DFT results

Formula  Space group  Theory  Result
Ca2Rh5InGa2  P4/mbm, No. 127  r2SCAN  plasma frequency 3.04 eV; rms Fermi velocity 4.01 ×10⁵ m/s; resistivity times mean free path 24.0 ×10⁻¹⁶ Ω m²; lowest plasma frequency 2.87 eV; highest plasma frequency 3.36 eV; resistivity times mean free path along best axis 18.3 ×10⁻¹⁶ Ω m²
SrNiAuSn2  P4/nmm  r2SCAN  plasma frequency 5.08 eV; rms Fermi velocity 7.33 ×10⁵ m/s; resistivity times mean free path 14.5 ×10⁻¹⁶ Ω m²; lowest plasma frequency 4.61 eV; highest plasma frequency 5.30 eV; resistivity times mean free path along best axis 13.1 ×10⁻¹⁶ Ω m²
LaPt2Cu  R-3m  r2SCAN  plasma frequency 4.76 eV; rms Fermi velocity 6.49 ×10⁵ m/s; resistivity times mean free path 14.7 ×10⁻¹⁶ Ω m²; lowest plasma frequency 3.64 eV; highest plasma frequency 5.23 eV; resistivity times mean free path along best axis 12.4 ×10⁻¹⁶ Ω m²
NiRh5S8  F-43m, No. 216  r2SCAN  plasma frequency 2.65 eV; rms Fermi velocity 2.65 ×10⁵ m/s; resistivity times mean free path 21.5 ×10⁻¹⁶ Ω m²
CaMgCu2Si2  P-3m1  r2SCAN  plasma frequency 4.81 eV; rms Fermi velocity 6.88 ×10⁵ m/s; resistivity times mean free path 15.2 ×10⁻¹⁶ Ω m²; lowest plasma frequency 4.33 eV; highest plasma frequency 5.04 eV; resistivity times mean free path along best axis 14.2 ×10⁻¹⁶ Ω m²
SrAu3  Pmmm, No. 47  r2SCAN  plasma frequency 5.42 eV; rms Fermi velocity 10.8 ×10⁵ m/s; resistivity times mean free path 18.6 ×10⁻¹⁶ Ω m²; lowest plasma frequency 3.67 eV; highest plasma frequency 6.25 eV; resistivity times mean free path along best axis 13.7 ×10⁻¹⁶ Ω m²
Ta3Mo  Pmma, No. 51  r2SCAN  plasma frequency 6.25 eV; rms Fermi velocity 5.51 ×10⁵ m/s; resistivity times mean free path 7.43 ×10⁻¹⁶ Ω m²; lowest plasma frequency 4.80 eV; highest plasma frequency 7.59 eV; resistivity times mean free path along best axis 5.04 ×10⁻¹⁶ Ω m²
LaPdAl2  Cmcm, No. 63  r2SCAN  plasma frequency 3.92 eV; rms Fermi velocity 4.12 ×10⁵ m/s; resistivity times mean free path 14.0 ×10⁻¹⁶ Ω m²; lowest plasma frequency 2.70 eV; highest plasma frequency 4.65 eV; resistivity times mean free path along best axis 10.2 ×10⁻¹⁶ Ω m²
Ta6CrRh  I4/mmm, No. 139  r2SCAN  plasma frequency 5.09 eV; rms Fermi velocity 5.32 ×10⁵ m/s; resistivity times mean free path 11.4 ×10⁻¹⁶ Ω m²; lowest plasma frequency 3.62 eV; highest plasma frequency 5.69 eV; resistivity times mean free path along best axis 9.18 ×10⁻¹⁶ Ω m²
Sc3Zn3Al  Imm2  r2SCAN  plasma frequency 3.86 eV; rms Fermi velocity 4.16 ×10⁵ m/s; resistivity times mean free path 14.8 ×10⁻¹⁶ Ω m²; lowest plasma frequency 2.87 eV; highest plasma frequency 4.92 eV; resistivity times mean free path along best axis 9.65 ×10⁻¹⁶ Ω m²
ZrMn2  R-3m, No. 166  r2SCAN  plasma frequency 3.27 eV; rms Fermi velocity 2.92 ×10⁵ m/s; resistivity times mean free path 14.5 ×10⁻¹⁶ Ω m²; lowest plasma frequency 3.27 eV; highest plasma frequency 3.28 eV; resistivity times mean free path along best axis 14.3 ×10⁻¹⁶ Ω m²
Nb2Pd8As  Immm, No. 71  r2SCAN  plasma frequency 3.03 eV; rms Fermi velocity 3.41 ×10⁵ m/s; resistivity times mean free path 19.3 ×10⁻¹⁶ Ω m²; lowest plasma frequency 1.86 eV; highest plasma frequency 4.01 eV; resistivity times mean free path along best axis 11.3 ×10⁻¹⁶ Ω m²
Zr6RhAs2  P-62m, No. 189  r2SCAN  plasma frequency 3.31 eV; rms Fermi velocity 3.37 ×10⁵ m/s; resistivity times mean free path 15.8 ×10⁻¹⁶ Ω m²; lowest plasma frequency 2.38 eV; highest plasma frequency 4.64 eV; resistivity times mean free path along best axis 8.31 ×10⁻¹⁶ Ω m²
CaFeB  P4/nmm, No. 129  r2SCAN+rVV10  plasma frequency 2.71 eV; rms Fermi velocity 2.98 ×10⁵ m/s; resistivity times mean free path 22.4 ×10⁻¹⁶ Ω m²; lowest plasma frequency 1.28 eV; highest plasma frequency 3.20 eV; resistivity times mean free path along best axis 16.5 ×10⁻¹⁶ Ω m²
PdCu2Au2  Cmc21, No. 36  r2SCAN  plasma frequency 6.12 eV; rms Fermi velocity 8.17 ×10⁵ m/s; resistivity times mean free path 11.2 ×10⁻¹⁶ Ω m²; lowest plasma frequency 5.87 eV; highest plasma frequency 6.55 eV; resistivity times mean free path along best axis 10.3 ×10⁻¹⁶ Ω m²
ScNb2Ga2  P4/mbm  r2SCAN  plasma frequency 3.37 eV; rms Fermi velocity 3.45 ×10⁵ m/s; resistivity times mean free path 16.0 ×10⁻¹⁶ Ω m²; lowest plasma frequency 2.61 eV; highest plasma frequency 4.53 eV; resistivity times mean free path along best axis 9.23 ×10⁻¹⁶ Ω m²